First-principles data

formula	symmetry	system	functional	remark	result	expt.
Si–Al–Mg–Sr–O glass (21.5 at.% Si, 6 at.% Al, 6 at.% Mg, 4.2 at.% Sr and 62.3 at.% O)	-	-	r²SCAN+rVV10	a learned potential made the glass	mass per unit volume 2.787 g/cm³; tensile modulus 78.797 GPa; mean cation coordination number 4.469; mean bond length ⟨d⟩ 1.890 Å; energy of formation from the elements -3.060 eV/atom	-
Zr36Ge18N19	P-6m2, hexagonal	ISPIN = 1	r2SCAN meta-GGA	-	crystal density 7.05 g/cm³; E_coh per atom 6.25 eV/atom; DOS at the Fermi level 0.376 per eV per atom	-
GaSbTeSe glass (atomic ratio Ga:Sb:Te:Se = 24:40:26:10)	-	-	r²SCAN+rVV10	a learned potential made the glass	mass per unit volume 5.627 g/cm³; tensile modulus 32.433 GPa; average atomic coordination 3.173; mean bond length ⟨d⟩ 2.727 Å; energy of formation from the elements -0.140 eV/atom	-
yttrium oxyhydroxide	P21/m, monoclinic	-	r2SCAN meta-GGA	-	crystal density 4.58 g/cm³; energy above the convex hull of competing phases -25 meV atom⁻¹; E_coh per atom 5.90 eV/atom	-
Cs3AlBi2	Immm	-	r²SCAN+rVV10	-	crystal density 4.58 g/cm³; energy above the convex hull of competing phases 33 meV atom⁻¹; E_coh per atom 2.34 eV/atom	-
Na2Co2WO6	R3m, rhombohedral	-	r²SCAN+U	-	crystal density 5.08 g/cm³	-
AgC2Sb	C2/m, monoclinic	-	r²SCAN+rVV10	-	crystal density 6.41 g/cm³; energy above the convex hull of competing phases 49 meV atom⁻¹; E_coh per atom 5.30 eV/atom; DOS at the Fermi level 0.17 per eV per atom	-
Mg2ZnO3	Immm, orthorhombic	-	r2SCAN meta-GGA	-	crystal density 4.75 g/cm³; energy above the convex hull of competing phases 30 meV atom⁻¹; E_coh per atom 4.73 eV/atom	-
LuWO4	C2/c	-	r2SCAN meta-GGA	-	crystal density 9.943 g/cm³; average distance from each atom to its closest neighbor 1.965 Å; unit-cell edge length a 6.721 Å; cell length b 10.83 Å; c-axis lattice parameter 5.023 Å; conventional-cell β 129.4 degrees	-
ScCr2As2	P4/nmm, tetragonal	-	r²SCAN+rVV10	-	crystal density 5.80 g/cm³; energy above the convex hull of competing phases 169 meV atom⁻¹; E_coh per atom 4.21 eV/atom; DOS at the Fermi level 0.45 per eV per atom	-
TeBr	C2/m	-	optB86b-vdW	-	crystal density 5.26 g/cm³; energy above the convex hull of competing phases 7 meV atom⁻¹	-
tausonite (STO)	-	ISPIN = 1	r2SCAN meta-GGA	-	crystal density 5.11 g/cm³; E_coh per atom 6.45 eV/atom	SrTiO3 (cubic, Pm-3m): density 5.15 g/cm³
amorphous Sb43Se57	-	-	r²SCAN+rVV10	a learned potential made the glass	mass per unit volume 5.302 g/cm³; tensile modulus 20.6 GPa; average atomic coordination 2.60; mean bond length ⟨d⟩ 2.669 Å; energy of formation from the elements -0.176 eV/atom	-
Si–B–La–O glass (23.9 at.% Si, 6 at.% B, 5.3 at.% La and 64.8 at.% O)	-	-	r²SCAN+rVV10	a learned potential made the glass	volumetric mass density 2.87 g/cm³	-
Sr2CoO4	I4/mmm, tetragonal	-	r2SCAN meta-GGA	-	crystal density 5.54 g/cm³; energy above the convex hull of competing phases 18 meV atom⁻¹; E_coh per atom 5.11 eV/atom; DOS at the Fermi level 0.27 per eV per atom	-
Ag2CdTiTe4	I-42m	-	r2SCAN meta-GGA	-	crystal density 5.666 g/cm³; average distance from each atom to its closest neighbor 2.697 Å; unit-cell edge length a 6.392 Å; c-axis lattice parameter 12.71 Å; average Ti-site bond length (4 nearest neighbors) 2.628 Å	-
Ti2Ag	P-3m1, trigonal	-	r2SCAN meta-GGA	-	crystal density 6.53 g/cm³; E_coh per atom 4.00 eV/atom; DOS at the Fermi level 0.891 per eV per atom	-
Cr3Mn3In2	P4/mmm, tetragonal	-	r2SCAN meta-GGA	-	crystal density 7.12 g/cm³; energy above the convex hull of competing phases 32 meV atom⁻¹; E_coh per atom 3.11 eV/atom; DOS at the Fermi level 0.48 per eV per atom	-
Bi3FeNb12O36	P1	-	r2SCAN meta-GGA	-	crystal density 5.86 g/cm³; energy above the convex hull of competing phases 31 meV atom⁻¹; E_coh per atom 6.27 eV/atom	-
AuCr(SO4)2	C2/m, monoclinic	-	r²SCAN+U	-	crystal density 4.31 g/cm³	-
LuPt2Ga2	P-3m1	-	r2SCAN meta-GGA	-	crystal density 12.48 g/cm³; energy above the convex hull of competing phases 132 meV atom⁻¹; E_coh per atom 5.19 eV/atom; DOS at the Fermi level 0.25 per eV per atom	-
LaPtNbO6	F-43m, cubic	-	r2SCAN meta-GGA	-	crystal density 7.23 g/cm³; energy above the convex hull of competing phases 184 meV atom⁻¹; E_coh per atom 5.98 eV/atom	-
LiNi3(PO4)2	P-1, triclinic	-	r²SCAN+U	-	crystal density 4.74 g/cm³	-
TiTa3N4	Pm-3m, cubic	-	r2SCAN meta-GGA	-	crystal density 12.96 g/cm³; energy above the convex hull of competing phases 263 meV atom⁻¹; E_coh per atom 7.17 eV/atom; DOS at the Fermi level 0.41 per eV per atom	-